crystal	space group	functional	result
NiMoZrHf	#99	DFT (PBEsol)	cell volume V 67.24 Å³; number of atoms in the cell 4; volume per atom 16.81 Å³
Cu2Ni7	#162	DFT (r2SCAN)	cell volume V (9 atoms) 96.21 Å³
Mo4WTa	#65	DFT (r2SCAN)	cell volume 192.0 Å³; number of formula units Z 2
BiCuRb4Br3	#187	RPBE	conventional cell volume 462.8 Å³; number of formula units Z 1
V9Fe10O30	#1	r2SCAN+U	cell volume (Z = 1) 502.7 Å³
Sb2O2Se	#139	DFT (r2SCAN)	unit cell volume (10 atoms) 169.6 Å³
Ti4ZnAs4Se	#139	DFT (PBEsol)	unit cell volume (Z = 2) 387.3 Å³
TiNbTaN3	#38	DFT (PBEsol)	cell volume V 123.4 Å³; number of atoms in the cell 12; volume per atom 10.28 Å³
Rh2S3 (rhodium(III) sulfide)	#167	DFT (PBE)	conventional cell volume (hexagonal axes, 30 atoms) 495.1 Å³
SiC3	#115	MEAM (force field)	unit cell volume (Z = 1) 27.87 Å³
SrTh(O2)3	Pm-3	DFT (r2SCAN)	unit cell volume (8 atoms) 102.1 Å³
GaFe4	#87	DFT (r2SCAN)	cell volume V 121.9 Å³; number of formula units Z 2
MgCd2Cu	Fmmm	hybrid DFT (HSE06)	cell volume V (16 atoms) 295.0 Å³
CdPb2O2Cl2	#12	DFT (LDA)	volume of the unit cell 283.9 Å³; number of atoms in the cell 14
Cm3TaO7	#63	r2SCAN+rVV10	cell volume (44 atoms) 621.7 Å³
Ti4Li3F18	#148	DFT (r2SCAN)	volume of the conventional unit cell (hexagonal axes, 75 atoms) 1240 Å³
Mg2SrAs2	#164	DFT (r2SCAN)	volume of the conventional unit cell (Z = 1) 125.0 Å³
GaTlSSe	#12	r2SCAN+rVV10	cell volume V 393.6 Å³; number of formula units Z 4
rocksalt hafnium nitride	-	DFT (PBEsol)	cell volume V 90.54 Å³; number of atoms in the cell 8
SnSi2Ge6C	#8	DFT (r2SCAN)	volume of the unit cell 415.7 Å³; number of formula units Z 2
NiPt5	#65	DFT (PBEsol)	volume of the conventional unit cell (Z = 2) 172.2 Å³
Ag2Se (silver selenide)	#224	DFT (r2SCAN)	unit cell volume 180.6 Å³; number of atoms in the cell 6; volume per atom 30.09 Å³
ZnTl2S2	#72	DFT (PBEsol)	unit cell volume (20 atoms) 498.4 Å³
Na8SO3	#221	DFT (PBE)	unit-cell volume (12 atoms) 201.7 Å³